Computed values

tetragonal SrEuH₂I₂ (#99)
functional: r2SCAN+rVV10
calculated monolayer band gap: 1.20 eV
calculated smallest monolayer direct gap within a single spin channel: 1.23 eV
calculated single-layer band gap including spin-orbit interaction: 0.95 eV

orthorhombic Tl₂InAlS₄ (#31)
functional: r2SCAN+rVV10
calculated monolayer band gap: 2.36 eV
calculated minimum direct band gap of the monolayer: 2.43 eV
calculated single-layer band gap including spin-orbit interaction: 2.28 eV